DFT results

Fe2AuBr8 [C2/m] | r2SCAN+U+rVV10 | hull distance 102 meV atom⁻¹ | crystal density 4.75 g/cm³ | ΔHf (incl. SOC) -0.423 eV/atom
Sc2ZnGe2 [P4/mbm] | r2SCAN | absorption cross section per unit volume of a small sphere in water from 400 to 700 nm 11 μm²/μm³ | absorption cross section per unit volume of a small sphere in water from 700 to 1350 nm 5.6 μm²/μm³
Pd5AlI2 [I4/mmm] | r2SCAN+rVV10 | ρλ figure of merit along the worst transport axis 82.6 ×10⁻¹⁶ Ω m²
Ru2CuNi [P4mm] | MS1 | E_form 0.2 eV/atom
gallium nitride, H_i-Fe_Ga complex | HSE06 | pairing energy (energy released on pairing) for Fe_Ga^0 + H_i^1+ -> (Fe_Ga–H_i)^1+ 0.22 eV | pairing energy (energy released on pairing) for Fe_Ga^1- + H_i^1+ -> (Fe_Ga–H_i)^0 1.58 eV
matsubaraite (Sr4Ti5Si4O22) [C2/m] | HSE06 | computed smallest direct gap 3.58 eV | computed band gap with SOC 3.58 eV
BaSr2BiN [P4/mmm] | r2SCAN+rVV10 | solar absorptivity of the opaque material 68 % | T_lum (film thickness 10 nm) 47 % | hyperbolic bandwidth 0.00 eV | mean interband ε″ (800–2500 nm) 1.8
CaMn4O6 [P2_1] | r2SCAN+U | elastic stiffness constant C46 -6.1 GPa
beta-silicon nitride [P6_3/m], As_i center, in the growth that favours it most | r2SCAN with HSE06 band edges (remark: further charges may be stable) | defect formation energy ΔHD,q (q = -3, EF = EV) 18.63 eV
Mg6SnO8 [Fm-3m] | r2SCAN (remark: without LO-TO splitting) | highest-frequency Γ mode without LO–TO splitting 637 1/cm
Mg2AsN3 [Cmc2_1], vanadium substituting for Mg | r2SCAN with HSE06 band edges | ZPL of the conduction-band-to-defect transition (initial charge state +2) 2.77 eV | relaxation energy for electron capture in charge state +2 0.70 eV | average phonon energy ⟨ħω⟩ for electron trapping at a defect of charge +2 78 meV | S (Huang–Rhys, lower bound) for e⁻ capture at q = +2 9.0 | classical nonradiative multiphonon (NMP) barrier for electron capture in charge state +2 1.53 eV | Eem (radiative e⁻ capture, initial charge +2) 2.07 eV
Li3TeSe3Cl [R3m] | HSE06 | computed smallest direct gap 2.75 eV | computed band gap with SOC 2.54 eV | computed minimum vertical band gap in the presence of SOC 2.72 eV